DFT results

Compound	Symmetry	System	Method	Remark	Result
Zn2Ti3O8	P4332, cubic	Cl_O, 24e site (0.11, 0.14, 0.39)	r²SCAN with HSE06 band edges	further charges may be stable	ZPL energy for hole capture by the 0 charge state 3.92 eV; relaxation energy for hole capture in charge state 0 0.74 eV; average phonon energy for hole capture in charge state 0 71 meV; S (Huang–Rhys, lower bound) for h⁺ capture at q = 0 10.4; classical barrier ΔEb for non-radiative hole capture in the 0 charge state 3.41 eV; peak photon energy emitted if hole capture by the 0 charge state is radiative 3.18 eV
BaSm2PtO5	P4/mbm	-	a thermal average over PBEsol's bands (fitted to HSE06's)	-	electron conductivity mass m*c from the HSE06 band structure 0.697 m₀
CaAg2Au	Cmcm, orthorhombic	-	r2SCAN meta-GGA	-	plasma frequency 4.81 eV; RMS Fermi velocity 7.90 ×10⁵ m/s; figure of merit ρ0λ 17.8 ×10⁻¹⁶ Ω m²; minimum plasma frequency 3.61 eV; highest plasma frequency ωp in any direction 5.97 eV; best-axis ρλ 12.6 ×10⁻¹⁶ Ω m²
NaLiFe(PO4)F	Pnma	-	HSE06 hybrid DFT	-	maximum absolute local magnetic moment on Fe (atomic-sphere integration) 3.47 μB
NiGa2	I4/mmm, tetragonal	-	r2SCAN meta-GGA	-	bulk resistivity at room temperature 10 micro-ohm cm
La4N2Te2S	C2/m, monoclinic	-	r²SCAN+rVV10	-	elastic stiffness constant C44 21.1 GPa; elastic stiffness constant C55 25.8 GPa; elastic stiffness constant C66 43.4 GPa; elastic stiffness constant C15 -1.1 GPa; elastic stiffness constant C25 -5.8 GPa; elastic stiffness constant C35 2.7 GPa
SrNb2O6	C2/m, monoclinic	-	DFT-LDA	-	E_f -3.2 eV atom⁻¹
Fm-3m ErSb(100) on P63/m Ba4Ta2O9(0001)	-	-	r²SCAN+rVV10	-	minimum interfacial distance 3.59 Å; interface dipole barrier 0.69 eV
C16H20O2	P-1, triclinic	-	r²SCAN+rVV10	-	⟨V_Bader⟩(C) 9.4 Å3; ⟨V_Bader⟩(H) 6.4 Å3; ⟨V_Bader⟩(O) 14.2 Å3
La3ZnAlS7	P63, hexagonal	at a temperature of 600 K	r2SCAN meta-GGA	-	lattice component of thermal conductivity (κl) 0.97 W/m-K; lattice thermal conductivity κl in the absence of isotopic disorder 0.98 W/m-K; lattice thermal conductivity at a crystallite size of 100 nm 0.83 W/m-K; phonon thermal diffusivity 0.56 mm²/s; CV 1.73 MJ/(m³ K); heat-capacity-weighted relative anharmonic linewidth (% of phonon frequency) 4.1
Zr6AlSn2	P-62m, hexagonal	-	r2SCAN meta-GGA	metallic, and in good metals electrons carry most of the heat	ratio of bulk modulus to shear modulus 1.87; speed of longitudinal sound waves 5.32 km s⁻¹; shear-wave speed cs 2.98 km s⁻¹; average elastic wave velocity vm 3.31 km s⁻¹; Debye temp. 349 K; minimal lattice thermal conductivity (k_min) 0.79 W/m-K
KB6	Pm-3m, cubic	-	r2SCAN meta-GGA	-	shear modulus 113 GPa; elastic modulus (E) 266 GPa